DFT results

With r2SCANh, we obtain for wolframite-type MgWO4 [P2/c] a volume of the unit cell of 130.1 Å³ and a number of formula units Z of 2.
Calculations on InBPAs [No. 25] with MS-PBEl yield a volume of the unit cell (4 atoms) of 76.63 Å³.
Calculations on full-Heusler HfNi<sub>2</sub>Sn [No. 225] with r2SCAN yield a volume of the unit cell of 241.6 Å³, a number of formula units Z of 4 and a volume per atom of 15.10 Å³.
With r2SCAN, we obtain for CeW4O13 [I4/mmm] a volume of the unit cell (Z = 2) of 503.6 Å³.
Calculations on Y<sub>2</sub>GeO<sub>5</sub> [No. 36] with r2SCAN yield a volume of the unit cell of 428.1 Å³ and a number of atoms in the cell of 32.
With r2SCAN, we obtain for Li<sub>2</sub>CS<sub>3</sub> [No. 193] a volume of the unit cell (Z = 2) of 191.6 Å³.
Calculations on spinel ZnIn<sub>2</sub>O<sub>4</sub> with PBEsol+D3 yield a volume of the unit cell of 713.4 Å³ and a number of formula units Z of 8.
With PBEsol, we obtain for pyrite-type ZnSe<sub>2</sub> a volume of the unit cell (12 atoms) of 243.3 Å³.
Calculations on fluorite-type LaH<sub>2</sub> [No. 225] with rSCAN yield a volume of the unit cell (Z = 4) of 181.6 Å³.
With r2SCAN+rVV10, we obtain for Li<sub>4</sub>Mg<sub>2</sub>ON<sub>2</sub> [No. 156] a volume of the unit cell of 87.84 Å³ and a number of formula units Z of 1.
Calculations on AgGa<sub>24</sub>B<sub>7</sub>N<sub>32</sub> [No. 1] with r2SCAN yield a volume of the unit cell of 665.0 Å³ and a number of formula units Z of 1.
Calculations on TaNbMo2 [P4/mmm] with rev-vdW-DF2 yield a volume of the unit cell of 66.32 Å³ and a number of formula units Z of 1.
With PET-OMAD-S (machine-learned potential), we obtain for HfTaC<sub>2</sub> [No. 166] a volume of the unit cell (hexagonal axes) of 138.0 Å³ and a number of atoms in the cell of 12.
Calculations on BaSnRuO<sub>5</sub> [No. 55] with r2SCAN yield a volume of the unit cell (Z = 4) of 473.0 Å³.
With SevenNet-0 (machine-learned potential), we obtain for rutile GeO<sub>2</sub> [No. 136] a volume of the unit cell of 58.49 Å³ and a number of formula units Z of 2.
Calculations on Mg2ZrRh [I4/mmm] with r2SCAN yield a volume of the unit cell of 311.5 Å³ and a number of atoms in the cell of 16.